DFT results

We ran r²SCAN on Sc5BiSb3Te (space group Cm) and found that its mean distance from Bi to its 6 nearest neighbours is 2.976 Å and its mean distance from Sb to its 6 nearest neighbours is 2.941 Å.